Calculated properties

Compound	Space group	Functional	Remark	Result
C12H16CdN2Se8	C2/m	rVV10	-	conventional cell volume 1174 Å³; number of atoms in the cell 78
PtFe intermetallic	No. 166	CHGNet 0.3.0 (machine-learned potential)	-	cell volume V (hexagonal axes) 83.00 Å³; number of atoms in the cell 6
indium aluminum antimonide (InAl4Sb5)	No. 44	r2SCAN meta-GGA	-	cell volume V 610.0 Å³; number of formula units Z 2
Sr2InGa3S8	P222	PET-MAD-S 1.6 (machine-learned potential)	-	unit-cell volume 341.0 Å³; number of formula units Z 1
LaCo2Ni2Zn	Ama2	GGA-PBEsol	-	unit cell volume 341.9 Å³; number of atoms in the cell 24
MgPNS2	R-3	r²SCAN+rVV10	-	cell volume (hexagonal axes, Z = 18) 1662 Å³
Si2Se	No. 63	r2SCAN meta-GGA	-	volume of the unit cell (12 atoms) 282.8 Å³
praseodymium tin telluride (Pr5Sn2Te2)	No. 139	r2SCAN meta-GGA	-	cell volume 1197 Å³; number of formula units Z 4
Ga4NPAs2	No. 121	r²SCAN0	-	unit cell volume (Z = 2) 295.1 Å³; volume per atom 18.44 Å³
ruthenium nickel silicide (Ru2Ni3Si10)	No. 139	PET-OMat-S (machine-learned potential)	-	conventional cell volume 422.8 Å³; number of formula units Z 2
potassium copper oxide (KCuO)	No. 139	r²SCAN+rVV10	-	unit cell volume (Z = 8) 458.9 Å³
zirconium tin selenide (ZrSn3Se8)	No. 10	r²SCAN+D3(BJ)	-	unit cell volume (12 atoms) 316.5 Å³
C14H13NO4	No. 7	r²SCAN+rVV10	-	unit-cell volume (64 atoms) 581.1 Å³; volume per atom 9.080 Å³
TaWGeSi3	P4mm	BEEF-vdW	-	unit cell volume 87.47 Å³; number of atoms in the cell 6; volume per atom 14.58 Å³
marokite (CaMn2O4)	-	vdW-DF-cx	-	unit-cell volume (28 atoms) 299.3 Å³
copper indium silicide (Cu2In3Si2)	No. 12	GGA-PBEsol	-	conventional cell volume (14 atoms) 256.2 Å³
Mo2SSe3	No. 11	GFN1-xTB (tight binding)	doubtful: it relaxed to a cell whose proportions differ from the given one's by over 8%	conventional cell volume 236.2 Å³; number of formula units Z 2
yttrium scandium boride (YSc3B2)	No. 191	GGA-PBEsol	-	unit cell volume 110.2 Å³; number of formula units Z 1
antiperovskite Fe3NiN	-	r2SCAN meta-GGA	-	unit cell volume 53.40 Å³; number of atoms in the cell 5; volume per atom 10.68 Å³
yttrium scandium phosphide (YScP2)	No. 166	SCAN+rVV10	-	volume of the conventional unit cell (hexagonal axes, Z = 3) 247.5 Å³
silver selenide (AgSe3)	No. 229	GGA-PBE	-	volume of the conventional unit cell 173.1 Å³; number of formula units Z 2
lanthanum tin oxide (LaSn2O6)	No. 121	r2SCAN meta-GGA	-	cell volume V 258.7 Å³; number of formula units Z 2
In4P2AsSb	No. 8	GGA-PBEsol	-	volume of the conventional unit cell 452.4 Å³; number of formula units Z 2
CoNiGeSi	No. 6	RPBE	-	cell volume 104.9 Å³; number of atoms in the cell 8